Computed values

Ti2Pd8As (Immm); r²SCAN; unscreened plasma energy of the conduction electrons 2.82 eV; lowest principal unscreened plasma frequency 1.76 eV; lowest plasmon frequency 10.23 eV; total solar absorptance of an opaque surface 42 %; visible transmittance T_vis at a film thickness of 10 nm 14 %; width of the hyperbolic region 0.00 eV
Ba5Pd6Ge6 (No. 229); r²SCAN; unscreened plasma energy of the conduction electrons 3.26 eV; lowest plasmon frequency 11.45 eV; total solar absorptance of an opaque surface 57 %; visible transmittance T_vis at a film thickness of 10 nm 32 %; mean imaginary part of the interband dielectric function from 800 to 2500 nm 8.1
SrMg4Pd (No. 51); r²SCAN; unscreened plasma energy of the conduction electrons 4.78 eV; lowest principal unscreened plasma frequency 3.93 eV; lowest plasmon frequency 9.49 eV; plasmonic figure of merit −ε′/ε″ at 633 nm 0.81; total solar absorptance of an opaque surface 25 %; visible transmittance T_vis at a film thickness of 10 nm 33 %
Zr3Al2O (No. 213); r²SCAN; unscreened plasma energy of the conduction electrons 1.73 eV; lowest plasmon frequency 16.45 eV; total solar absorptance of an opaque surface 45 %; visible transmittance T_vis at a film thickness of 10 nm 23 %; mean imaginary part of the interband dielectric function from 800 to 2500 nm 36
AlHf4N2S (P-6m2); r²SCAN; unscreened plasma energy of the conduction electrons 4.18 eV; lowest principal unscreened plasma frequency 2.78 eV; lowest plasmon frequency 19.25 eV; total solar absorptance of an opaque surface 42 %; visible transmittance T_vis at a film thickness of 10 nm 24 %; width of the hyperbolic region 0.00 eV
La2Cu4ZnSi3 (No. 115); r²SCAN; unscreened plasma energy of the conduction electrons 4.52 eV; lowest principal unscreened plasma frequency 3.85 eV; lowest plasmon frequency 14.38 eV; total solar absorptance of an opaque surface 43 %; visible transmittance T_vis at a film thickness of 10 nm 32 %; width of the hyperbolic region 0.00 eV
Ba2MgPd4Sb3 (P-4m2); r²SCAN; unscreened plasma energy of the conduction electrons 3.69 eV; lowest principal unscreened plasma frequency 2.30 eV; lowest plasmon frequency 11.87 eV; plasmonic figure of merit −ε′/ε″ at 633 nm 0.40; total solar absorptance of an opaque surface 47 %; visible transmittance T_vis at a film thickness of 10 nm 49 %
La4Al3O10 (I4/mmm); r²SCAN; unscreened plasma energy of the conduction electrons 1.59 eV; lowest principal unscreened plasma frequency 0.38 eV; lowest plasmon frequency 0.71 eV; interband threshold energy Eib 0.78 eV; spectral width of the transmission window above the plasmon 0.08 eV; total solar absorptance of an opaque surface 84 %
Mg3RhCu (Cmcm); r²SCAN; unscreened plasma energy of the conduction electrons 5.75 eV; lowest principal unscreened plasma frequency 4.68 eV; lowest plasmon frequency 12.87 eV; plasmonic figure of merit −ε′/ε″ at 633 nm 0.56; total solar absorptance of an opaque surface 30 %; visible transmittance T_vis at a film thickness of 10 nm 33 %
Sc3RhCu (No. 63); r²SCAN; unscreened plasma energy of the conduction electrons 3.71 eV; lowest principal unscreened plasma frequency 3.27 eV; lowest plasmon frequency 12.70 eV; plasmonic figure of merit −ε′/ε″ at 633 nm 0.39; total solar absorptance of an opaque surface 42 %; visible transmittance T_vis at a film thickness of 10 nm 46 %
CuSnP (No. 187); r²SCAN; unscreened plasma energy of the conduction electrons 5.34 eV; lowest principal unscreened plasma frequency 4.45 eV; lowest plasmon frequency 16.29 eV; total solar absorptance of an opaque surface 40 %; visible transmittance T_vis at a film thickness of 10 nm 10 %; width of the hyperbolic region 0.26 eV
Nb2RhSi2 (No. 12); r²SCAN; unscreened plasma energy of the conduction electrons 2.56 eV; lowest principal unscreened plasma frequency 2.38 eV; lowest plasmon frequency 20.57 eV; total solar absorptance of an opaque surface 44 %; visible transmittance T_vis at a film thickness of 10 nm 19 %; width of the hyperbolic region 0.00 eV
Sr3ZnGa (No. 63); r2SCAN+rVV10; unscreened plasma energy of the conduction electrons 2.69 eV; lowest principal unscreened plasma frequency 2.53 eV; lowest plasmon frequency 9.33 eV; plasmonic figure of merit −ε′/ε″ at 633 nm 0.77; total solar absorptance of an opaque surface 36 %; visible transmittance T_vis at a film thickness of 10 nm 43 %
ScPd4Sn (C2/m); r²SCAN; unscreened plasma energy of the conduction electrons 4.19 eV; lowest principal unscreened plasma frequency 3.86 eV; plasmonic figure of merit −ε′/ε″ at 633 nm 0.26; total solar absorptance of an opaque surface 42 %; visible transmittance T_vis at a film thickness of 10 nm 30 %; width of the hyperbolic region 0.00 eV
YScAu2Ga2 (P-3m1); r²SCAN; unscreened plasma energy of the conduction electrons 4.32 eV; lowest principal unscreened plasma frequency 4.18 eV; lowest plasmon frequency 13.19 eV; total solar absorptance of an opaque surface 46 %; visible transmittance T_vis at a film thickness of 10 nm 29 %; width of the hyperbolic region 0.00 eV
Fe3InSn5 (No. 191); r²SCAN; unscreened plasma energy of the conduction electrons 4.29 eV; lowest principal unscreened plasma frequency 4.11 eV; lowest plasmon frequency 13.96 eV; plasmonic figure of merit −ε′/ε″ at 633 nm 0.12; total solar absorptance of an opaque surface 35 %; visible transmittance T_vis at a film thickness of 10 nm 15 %
VRhH (No. 123); r²SCAN; unscreened plasma energy of the conduction electrons 5.47 eV; lowest principal unscreened plasma frequency 5.09 eV; lowest plasmon frequency 8.10 eV; plasmonic figure of merit −ε′/ε″ at 633 nm 0.15; total solar absorptance of an opaque surface 36 %; visible transmittance T_vis at a film thickness of 10 nm 12 %
ScZr2Au6 (No. 12); r²SCAN; unscreened plasma energy of the conduction electrons 3.35 eV; lowest principal unscreened plasma frequency 3.02 eV; lowest plasmon frequency 11.65 eV; total solar absorptance of an opaque surface 48 %; visible transmittance T_vis at a film thickness of 10 nm 23 %; width of the hyperbolic region 0.00 eV
SrPdZn2Al (No. 44); r²SCAN; unscreened plasma energy of the conduction electrons 5.47 eV; lowest principal unscreened plasma frequency 4.10 eV; lowest plasmon frequency 10.92 eV; plasmonic figure of merit −ε′/ε″ at 633 nm 1.3; total solar absorptance of an opaque surface 25 %; visible transmittance T_vis at a film thickness of 10 nm 32 %
La2NSe (No. 160); r²SCAN; unscreened plasma energy of the conduction electrons 1.72 eV; lowest principal unscreened plasma frequency 1.30 eV; lowest plasmon frequency 0.53 eV; interband threshold energy Eib 0.81 eV; spectral width of the transmission window above the plasmon 0.28 eV; total solar absorptance of an opaque surface 71 %
CrPt5Sb (P4/mmm); r²SCAN; unscreened plasma energy of the conduction electrons 4.48 eV; lowest principal unscreened plasma frequency 4.02 eV; lowest plasmon frequency 23.87 eV; plasmonic figure of merit −ε′/ε″ at 633 nm 0.08; total solar absorptance of an opaque surface 36 %; visible transmittance T_vis at a film thickness of 10 nm 14 %
LaMgPd4Ga2 (No. 166); r²SCAN; unscreened plasma energy of the conduction electrons 5.11 eV; lowest principal unscreened plasma frequency 3.88 eV; lowest plasmon frequency 11.48 eV; plasmonic figure of merit −ε′/ε″ at 633 nm 0.96; total solar absorptance of an opaque surface 31 %; visible transmittance T_vis at a film thickness of 10 nm 42 %
ordered CaAuIn0.5Ga1.5 (No. 8); r²SCAN; unscreened plasma energy of the conduction electrons 4.71 eV; lowest principal unscreened plasma frequency 4.29 eV; lowest plasmon frequency 12.19 eV; plasmonic figure of merit −ε′/ε″ at 633 nm 0.13; total solar absorptance of an opaque surface 39 %; visible transmittance T_vis at a film thickness of 10 nm 23 %
Ni2CuGa (No. 59); r²SCAN; unscreened plasma energy of the conduction electrons 5.95 eV; lowest principal unscreened plasma frequency 5.07 eV; lowest plasmon frequency 14.61 eV; plasmonic figure of merit −ε′/ε″ at 633 nm 0.40; total solar absorptance of an opaque surface 37 %; visible transmittance T_vis at a film thickness of 10 nm 32 %